DFT results

## Rb2(NH3)2C2 (C2/m)
r2SCAN shifted to the HSE06 gap results
static refractive index n(0): 1.66
clamped-ion dielectric permittivity ε(∞): 2.76
refractive index at 589 nm: 1.69
optical birefringence (λ → ∞): 0.082
589 nm birefringence: 0.094
Abbe's number: 37

## Re3Se4Cl (P-1)
r2SCAN+rVV10 shifted to the HSE06 gap results
static refractive index n(0): 3.33
clamped-ion dielectric permittivity ε(∞): 11.1
refractive index at 589 nm: 4.23
optical birefringence (λ → ∞): 0.234
589 nm birefringence: 0.698
absorption threshold for vertical transitions at α = 1 μm⁻¹: 1.91 eV

## InGaAsP (R3m)
r2SCAN+rVV10 shifted to the HSE06 gap results
static refractive index n(0): 3.23
clamped-ion dielectric permittivity ε(∞): 10.4
refractive index at 589 nm: 3.67
optical birefringence (λ → ∞): 0.010
589 nm birefringence: 0.022
absorption threshold for vertical transitions at α = 1 μm⁻¹: 0.81 eV

## K3PuO4 (Cmmm)
r2SCAN shifted to the HSE06 gap results
static refractive index n(0): 1.80
clamped-ion dielectric permittivity ε(∞): 3.22
refractive index at 589 nm: 1.83
optical birefringence (λ → ∞): 0.192
589 nm birefringence: 0.206
Abbe's number: 32

## Zn3WN4 (I-42m)
r2SCAN shifted to the HSE06 gap results
static refractive index n(0): 2.49
clamped-ion dielectric permittivity ε(∞): 6.20
refractive index at 589 nm: 2.60
optical birefringence (λ → ∞): 0.014
589 nm birefringence: 0.020
Abbe's number: 18

## LiSO3Br (C2/m)
r2SCAN+rVV10 shifted to the HSE06 gap results
static refractive index n(0): 1.66
clamped-ion dielectric permittivity ε(∞): 2.75
refractive index at 589 nm: 1.68
optical birefringence (λ → ∞): 0.215
589 nm birefringence: 0.239
Abbe's number: 42

## Rb2IBr8 (P-1)
r2SCAN+rVV10 shifted to the HSE06 gap results
static refractive index n(0): 2.82
clamped-ion dielectric permittivity ε(∞): 7.94
optical birefringence (λ → ∞): 1.334
589 nm birefringence: 2.320
absorption threshold for vertical transitions at α = 1 μm⁻¹: 0.76 eV
calculated optical absorption onset relative to Eg: 0.04 eV

## Tc(CO)3(OH)·H2O (I-4)
r2SCAN+rVV10 shifted to the HSE06 gap results
static refractive index n(0): 1.88
clamped-ion dielectric permittivity ε(∞): 3.52
refractive index at 589 nm: 1.93
optical birefringence (λ → ∞): 0.007
589 nm birefringence: 0.009
Abbe's number: 21

## Nd3BeCrS7 (P63)
r2SCAN shifted to the HSE06 gap results
static refractive index n(0): 2.62
clamped-ion dielectric permittivity ε(∞): 6.85
refractive index at 589 nm: 2.92
optical birefringence (λ → ∞): 0.042
589 nm birefringence: 0.109
absorption threshold for vertical transitions at α = 1 μm⁻¹: 2.18 eV

## CdCl6 (P-1)
r2SCAN+rVV10 shifted to the HSE06 gap results
static refractive index n(0): 1.93
clamped-ion dielectric permittivity ε(∞): 3.73
refractive index at 589 nm: 2.00
optical birefringence (λ → ∞): 0.673
589 nm birefringence: 0.793
absorption threshold for vertical transitions at α = 1 μm⁻¹: 3.83 eV

## MgBe2As2 (P-3m1)
r2SCAN shifted to the HSE06 gap results
static refractive index n(0): 3.05
clamped-ion dielectric permittivity ε(∞): 9.32
refractive index at 589 nm: 3.32
optical birefringence (λ → ∞): 0.071
589 nm birefringence: 0.092
absorption threshold for vertical transitions at α = 1 μm⁻¹: 3.37 eV

## C14H13BN6ORuS (P-1)
r2SCAN+rVV10 shifted to the HSE06 gap results
static refractive index n(0): 1.84
clamped-ion dielectric permittivity ε(∞): 3.39
refractive index at 589 nm: 1.89
optical birefringence (λ → ∞): 0.224
589 nm birefringence: 0.249
Abbe's number: 20

## Na2CaVCl6 (R3)
r2SCAN+U shifted to the HSE06 gap results
static refractive index n(0): 1.66
clamped-ion dielectric permittivity ε(∞): 2.77
refractive index at 589 nm: 1.69
optical birefringence (λ → ∞): 0.000
589 nm birefringence: 0.000
Abbe's number: 46

## Bi2CdCoO6 (P1)
r2SCAN+U shifted to the HSE06 gap results
static refractive index n(0): 2.49
clamped-ion dielectric permittivity ε(∞): 6.22
refractive index at 589 nm: 3.51
optical birefringence (λ → ∞): 0.092
589 nm birefringence: 0.539
absorption threshold for vertical transitions at α = 1 μm⁻¹: 2.02 eV

## LiAgMnI4 (I-4)
r2SCAN+U+rVV10 shifted to the HSE06 gap results
static refractive index n(0): 1.99
clamped-ion dielectric permittivity ε(∞): 3.95
refractive index at 589 nm: 2.06
optical birefringence (λ → ∞): 0.005
589 nm birefringence: 0.003
Abbe's number: 20

## NbBrCl3 (C2/m)
r2SCAN+rVV10 shifted to the HSE06 gap results
static refractive index n(0): 2.26
clamped-ion dielectric permittivity ε(∞): 5.12
refractive index at 589 nm: 2.46
optical birefringence (λ → ∞): 0.317
589 nm birefringence: 0.499
absorption threshold for vertical transitions at α = 1 μm⁻¹: 2.54 eV

## K3TaPo2Se2 (Fmm2)
r2SCAN+rVV10 shifted to the HSE06 gap results
static refractive index n(0): 2.34
clamped-ion dielectric permittivity ε(∞): 5.46
refractive index at 589 nm: 2.74
optical birefringence (λ → ∞): 0.155
589 nm birefringence: 0.480
absorption threshold for vertical transitions at α = 1 μm⁻¹: 1.96 eV

## Na3Bi2ScS6 (C2/m)
r2SCAN shifted to the HSE06 gap with spin–orbit coupling results
static refractive index n(0): 2.81
clamped-ion dielectric permittivity ε(∞): 7.88
refractive index at 589 nm: 3.33
optical birefringence (λ → ∞): 0.346
589 nm birefringence: 0.679
absorption threshold for vertical transitions at α = 1 μm⁻¹: 2.31 eV

## Am(BF4)3 (P6_3/m)
r2SCAN shifted to the HSE06 gap results
static refractive index n(0): 1.38
clamped-ion dielectric permittivity ε(∞): 1.92
refractive index at 589 nm: 1.39
optical birefringence (λ → ∞): 0.003
589 nm birefringence: 0.003
Abbe's number: 120

## Sr3Ga2As4 (C2/c)
r2SCAN+rVV10 shifted to the HSE06 gap results
static refractive index n(0): 3.04
clamped-ion dielectric permittivity ε(∞): 9.24
refractive index at 589 nm: 3.70
optical birefringence (λ → ∞): 0.193
589 nm birefringence: 0.268
absorption threshold for vertical transitions at α = 1 μm⁻¹: 1.89 eV

## C8H10Cl2N6Zn (C2/c)
r2SCAN+rVV10 shifted to the HSE06 gap results
static refractive index n(0): 1.80
clamped-ion dielectric permittivity ε(∞): 3.25
refractive index at 589 nm: 1.88
optical birefringence (λ → ∞): 0.216
589 nm birefringence: 0.280
Abbe's number: 12

## RbTlCu2Br4 (I222)
r2SCAN+rVV10 shifted to the HSE06 gap results
static refractive index n(0): 1.97
clamped-ion dielectric permittivity ε(∞): 3.87
refractive index at 589 nm: 2.04
optical birefringence (λ → ∞): 0.029
589 nm birefringence: 0.024
Abbe's number: 18

## BaSn2Te3 (Pmc2_1)
r2SCAN+rVV10 shifted to the HSE06 gap results
static refractive index n(0): 3.69
clamped-ion dielectric permittivity ε(∞): 13.6
refractive index at 589 nm: 4.65
optical birefringence (λ → ∞): 0.114
589 nm birefringence: 0.644
absorption threshold for vertical transitions at α = 1 μm⁻¹: 1.29 eV

## Li2Tl2GeTe4 (Fmm2)
r2SCAN+rVV10 shifted to the HSE06 gap results
static refractive index n(0): 3.18
clamped-ion dielectric permittivity ε(∞): 10.1
refractive index at 589 nm: 3.99
optical birefringence (λ → ∞): 0.063
589 nm birefringence: 0.215
absorption threshold for vertical transitions at α = 1 μm⁻¹: 1.49 eV